At the HSE06 level, cubic Si(110) covered by cubic GaP(110) shows a valence offset (film less substrate) of -0.43 eV. As measured, the interface of Si with GaP has a valence band offset of 0.8 eV (in size, photoemission).